formula & space group & functional & result \\
\hline
AgBS₂ & P2₁ & DFT (LDA) & conventional cell volume (8 atoms) 137.5 Å³; volume per atom 17.19 Å³ \\
Mg3HgO2F4 & Cmcm & hybrid DFT (HSE06) & unit cell volume 586.8 Å³; number of formula units Z 4 \\
Sc₃Ru₂Ni & P4/mmm & MACE-MPA-0 (machine-learned potential) & conventional cell volume (Z = 1) 98.63 Å³ \\
Hg₃ZnS₂Te₂ & Cm & DFT (PBEsol) & unit cell volume 446.5 Å³; number of formula units Z 2; volume per atom 27.90 Å³ \\
CrB-type CaSi & - & DFT (PBE) & conventional cell volume (Z = 4) 190.4 Å³ \\
ZrPd₃ & Pm3̄m & r²SCAN-L & unit cell volume (Z = 1) 65.11 Å³ \\
SnMoSe₅ & P1 & r²SCAN+rVV10 & cell volume V 1388 Å³; number of atoms in the cell 56 \\
Ca₃InN & Pm3̄m & r²SCAN+D3(BJ) & unit cell volume 117.9 Å³; number of formula units Z 1; volume per atom 23.58 Å³ \\